Calculated properties

At the HSE06 hybrid DFT level, Ga₄NPAs₂ in Pm, no. 6 shows a unit-cell volume of 151.7 Å³, a number of formula units Z of 1 and a volume per atom of 18.96 Å³.
At the DFT (PBEsol) level, ordered ZnS₀.₅Se₀.₅ in P3m1, no. 156 shows a unit-cell volume (4 atoms) of 83.04 Å³ and a volume per atom of 20.76 Å³.
According to r2SCAN meta-GGA, In₃Pd₄Sc₂ in P3̄m1, no. 164 has a unit cell volume (9 atoms) of 162.8 Å³.
According to vdW-DF-cx, Zn₂Hg₂S₃Se in Cm, no. 8 has a unit cell volume of 378.3 Å³ and a number of formula units Z of 2.
According to DFT (PBEsol), RbCsFCl in P4/mmm, no. 123 has a cell volume V of 132.7 Å³ and a number of formula units Z of 1.
At the HSE06 hybrid DFT level, Pb₂Co₂ZrLa in P3̄m1, no. 164 shows a volume of the conventional unit cell of 129.5 Å³, a number of formula units Z of 1 and a volume per atom of 21.59 Å³.
According to r2SCAN meta-GGA, K₂FeC₄N₄ in P4/m, no. 83 has a unit cell volume of 372.5 Å³ and a number of atoms in the cell of 11.
At the WC level, AlIrNbLi in F4̄3m, no. 216 shows a cell volume of 230.0 Å³ and a number of formula units Z of 4.
At the r2SCAN+rVV10 level, P₄O₆ in P2₁/m, no. 11 shows a unit cell volume of 297.4 Å³, a number of formula units Z of 2 and a volume per atom of 14.87 Å³.
At the r2SCAN+rVV10 level, PbCsI₃ in Cmcm, no. 63 shows a unit cell volume of 898.6 Å³, a number of atoms in the cell of 20 and a volume per atom of 44.93 Å³.
According to r2SCAN meta-GGA, HfZrPdH2 in I4mm has a cell volume V of 127.1 Å³ and a number of atoms in the cell of 10.
According to r2SCAN meta-GGA, Sn₂Pt₆P in P6̄2m, no. 189 has a cell volume V (9 atoms) of 148.0 Å³.
At the r2SCAN meta-GGA level, Sn₂PdCa in Cmcm, no. 63 shows a unit cell volume (Z = 4) of 371.8 Å³.
According to r2SCAN+rVV10, Ac₃SbSe₃ in C2, no. 5 has a volume of the conventional unit cell (28 atoms) of 866.9 Å³ and a volume per atom of 30.96 Å³.
According to DFT (PBEsol), IrCdNaH₆ in F4̄3m, no. 216 has a conventional cell volume (36 atoms) of 329.0 Å³.
At the SevenNet-l3i5 (machine-learned potential) level, HfSiO₄ in I4₁md, no. 109 shows a unit-cell volume of 249.4 Å³ and a number of formula units Z of 4.